Simulation summary

Crystal & Space group & Functional & QP renormalization factor Z$_{VBM}$ & Renormalisation factor Z at the conduction-band minimum \\
\hline
Cu2ZnSnSe3S & P1 & GW (G0W0 from HSE06) & 0.73 & 0.77 \\